First-principles data

MnSeF in P3m1, no. 156; rVV10; unit-cell volume (3 atoms) 53.51 Å³
Al2BiSbO8 in Cmmm; DFT-r2SCAN; unit-cell volume 256.0 Å³; number of formula units Z 2
Pt3Zr5 in P-4m2, no. 115; DFT-HSE06; unit-cell volume (Z = 1) 151.5 Å³
ScTa2Ru3 in P4/mmm; PET-OMAD-S (machine-learned potential); unit-cell volume (Z = 1) 93.84 Å³
AlB2-type terbium diboride; DFT-PBEsol; unit-cell volume (3 atoms) 35.88 Å³
InIrTaLi in F-43m, no. 216; vdW-DF-cx; unit-cell volume (16 atoms) 252.2 Å³
SnMg7 in I4/mmm, no. 139; DFT-PBEsol; unit-cell volume (Z = 2) 358.6 Å³; volume per atom 22.42 Å³
CsTlPtCl3Br3 in R3m; PET-MAD-S 1.6 (machine-learned potential); unit-cell volume (hexagonal axes) 828.5 Å³; number of formula units Z 3
ZnSnO2 in P4mm, no. 99; PBE+D3(BJ); unit-cell volume (Z = 1) 66.76 Å³
SrLaMn3Pd9Sb3P4 in P-6; DFT-r2SCAN; unit-cell volume (Z = 1) 377.2 Å³
Zr2YSe4 in P2/m; GFN1-xTB (tight binding) (remark: doubtful: it relaxed to a cell whose proportions differ from the given one's by over 8%); unit-cell volume (Z = 1) 182.3 Å³; volume per atom 26.05 Å³
Al4PSb3 in Pmm2; PET-MAD-S 1.6 (machine-learned potential); unit-cell volume (8 atoms) 216.0 Å³
SnCs2Br3I3 in R3m, no. 160; TPSS; unit-cell volume (hexagonal axes, Z = 3) 1230 Å³
AuSr2Sb in P4/mmm, no. 123; DFT-r2SCAN; unit-cell volume 122.7 Å³; number of atoms in the cell 4
In2SbS in P4/mmm; TM; unit-cell volume 98.41 Å³; number of atoms in the cell 4; volume per atom 24.60 Å³
Hf4CN3 in C2/m, no. 12; DFT-PBE; unit-cell volume (16 atoms) 190.2 Å³